First-principles data

InPd<sub>8</sub>Sb<sub>2</sub> (51-1) surface (C2/m); DFT-r2SCAN; work function Φ: 4.8 eV
BaRhAg2In4 (R-3m); DFT-r2SCAN; ΔH<sub>f</sub>: -0.3 eV/atom
Cu2ZrSeS2 (C2/m); r²SCAN with spin–orbit coupling (remark: The undoped crystal's own electrons and holes change the coefficient by 10 μV/K or more up to 10¹⁸ per cm³ at 600 K and up to 10¹⁹ at 900 K, and the second set's often at heavier doping and lower temperature too. Those values hang on the gap, and on giving electrons and holes the same relaxation time. r2SCAN usually makes a gap too narrow. HSE06 gives these bands a gap of 1.23 eV); Seebeck coefficient α (undoped, direction of maximum σ, T = 900 K): -138 uV/K; intrinsic Seebeck coefficient along the second most conductive axis at 600 K: -30 uV/K; thermoelectric power of the undoped crystal along its least conducting principal axis at 600 K: 182 uV/K; thermoelectric power of the undoped crystal along its least conducting principal axis at 900 K: 137 uV/K
Y3Rh2Al9 (Immm); DFT-r2SCAN; reflectance at 450 nm: 51 %; reflectance at 550 nm: 55 %; reflectance at 633 nm: 59 %; reflectance at 650 nm: 59 %
HfPTe (Immm); DFT-r2SCAN; ΔH<sub>f</sub>: -1.0 eV/atom
BiLa<sub>3</sub>Se<sub>6</sub> (Cmc2<sub>1</sub>); r²SCAN+rVV10; closest Bi–Se contact distance: 2.72 angstrom; closest La–Se contact distance: 2.95 angstrom
Ta8Mo (I4/mmm); EAM (force field) (remark: without LO-TO splitting); ω<sub>max</sub>(Γ): 181 cm^-1
AlFe<sub>4</sub>GaN<sub>2</sub> (P-6m2); DFT (LDA); DOS within ~0.2 eV of E<sub>F</sub>: 0.908 states/eV per atom; near-E<sub>F</sub> spin polarization: -7.05 %; largest on-site spin moment: 0.043 μB